Computed values

YSr2F7 [P2_1/c, #14] was studied in DFT (r2SCAN), where its magnetic moment equals 0.00 μB/formula unit.
AlGaTe2 [P-1, #2] was studied in r²SCAN+rVV10, where its magnetic moment equals 0.00 μB/formula unit.
BiKTe2 [R-3m, #166] was studied in hybrid DFT (HSE06), where its magnetic moment equals 0.00 μB/formula unit.
Ta5TiB12 [P6/mmm, #191] was studied in DFT (r2SCAN), where its magnetic moment equals 0.00 μB/formula unit.
Within DFT (r2SCAN), CoFe2Si [R-3m, #166] is found to have a magnetic moment of 5.6 μB/formula unit.
Within DFT (r2SCAN), Ga5Mn2 [P4/mbm, #127] (remark: the magnetic order is undecided) is found to have a magnetic moment of 5.13 μB/formula unit.
Sc2Ra3O5I2 [I4/mmm, #139] was studied in HSE06+D3, where its magnetic moment equals 0.00 μB/formula unit.
Within DFT (r2SCAN), TmSiO [P6_3mc, #186] (remark: 4f moments left out) is found to have a magnetic moment of 0.00 μB/formula unit.
Mn12Ta [Fmm2, #42] was studied in DFT (r2SCAN), where its magnetic moment equals 2.52 μB/formula unit.
Within DFT-PBEsol, Cr2Ti2HfN5 [R3m, #160] (remark: another spin order may be lower) is found to have a magnetic moment of 4.05 μB/formula unit.
Within DFT-PBEsol, Ni4PtCo3 [Cm, #8] (remark: another spin order may be lower) is found to have a magnetic moment of 8.02 μB/formula unit.
Within DFT (r2SCAN), AlBeAgO3 [R3m, #160] is found to have a magnetic moment of 0.00 μB/formula unit.
Within PBEsol+SOC, BaNiSe2O8 [R-3] is found to have a magnetic moment of 2.00 μB/formula unit.
Within DFT (r2SCAN), CsSc3Zr2N6 [P-3m1] is found to have a magnetic moment of 0.00 μB/formula unit.
Tm2S3 [Pnma] was studied in r²SCAN+rVV10 (remark: 4f moments left out), where its magnetic moment equals 0.00 μB/formula unit.
Fe5Si [P-3m1, #164] was studied in r²SCAN+rVV10, where its magnetic moment equals 12.43 μB/formula unit.
RuSi3 [P6_3/mmc, #194] was studied in DFT (r2SCAN), where its magnetic moment equals 0.00 μB/formula unit.
BiW2O7 [P-1] was studied in r²SCAN+U, where its magnetic moment equals 0.00 μB/formula unit.
Within DFT (r2SCAN), Ti4N4IBr3 [P4mm] is found to have a magnetic moment of 0.00 μB/formula unit.
Within DFT (r2SCAN), C40 CrSi2 is found to have a magnetic moment of 0.00 μB/formula unit.
Ti8La7Sb9O48 [P3, #143] was studied in hybrid DFT (HSE06), where its magnetic moment equals 0.00 μB/formula unit.
Within DFT (r2SCAN), Pd3EuB [Pm-3m, #221] is found to have a magnetic moment of 0.00 μB/formula unit.
Within DFT (r2SCAN), CrMnCs2S4 [C2, #5] is found to have a magnetic moment of 3.00 μB/formula unit.
Within DFT (r2SCAN), ZnCuAg2Ba2F14 [C2/c, #15] is found to have a magnetic moment of 0.00 μB/formula unit.